* α-quartz silicon dioxide (P3221), Hf_Si–Mg_Si: HSE (remark: shallow levels aren't counted) lowest charge at which the defect is stable -2 e
* zinc-blende ZnS (F-43m), Cl on S's site next to a vacancy of S: HSE (remark: the host may rearrange around Cl_S–v_S(-1); shallow levels aren't counted) lowest charge at which the defect is stable -1 e
* baddeleyite-type hafnia, Lu_Hf–Si_Hf: HSE (remark: some electrons of Lu_Hf–Si_Hf(-3) may be the host's own; shallow levels aren't counted) lowest charge at which the defect is stable -3 e
* baddeleyite (zirconium dioxide), N_O–H_i: HSE (remark: shallow levels aren't counted) lowest charge at which the defect is stable -2 e
* h-boron nitride (P63/mmc), Mg_B–N_B: HSE (remark: Mg_B–N_B(-2) has rearranged away from the named sites; some electrons of Mg_B–N_B(-2) may be the host's own; the host may rearrange around Mg_B–N_B(-2); shallow levels aren't counted) lowest charge at which the defect is stable -2 e
* hafnon (hafnium orthosilicate), Si_Hf–V_Hf: HSE (remark: Si_Hf–v_Hf(-4) may not be converged; shallow levels aren't counted) lowest charge at which the defect is stable -4 e